Calculated properties

When Fe8NbHf3 (R3m) is calculated with r2SCAN, the Nb magnetic moment is -0.84 Bohr magnetons.